Simulation summary

Q: What does r2SCAN with the coupling to phonons give for V6CoGa (Pm-3) (spin-orbit: if heavy)?
A: The electronic heat capacity coefficient calculated with r2SCAN, after any correction for spin-orbit interaction is 53.45 mJ/(mol K²).

Q: What does r2SCAN with the coupling to phonons give for Ca2ZnC6 (P-3m1) (spin-orbit: if heavy)?
A: The electronic heat capacity coefficient calculated with r2SCAN, after any correction for spin-orbit interaction is 8.42 mJ/(mol K²).

Task: estimate the r2SCAN with the coupling to phonons result for Mg2AgB2 (R-3m) (spin-orbit: if heavy).
Answer: electronic heat capacity coefficient calculated with r2SCAN, after any correction for spin-orbit interaction 4.90 mJ/(mol K²)

Q: What does r2SCAN with the coupling to phonons give for hexagonal SrLa2Ga6 (P6/mmm) (spin-orbit: if heavy)?
A: The electronic heat capacity coefficient calculated with r2SCAN, after any correction for spin-orbit interaction is 10.02 mJ/(mol K²).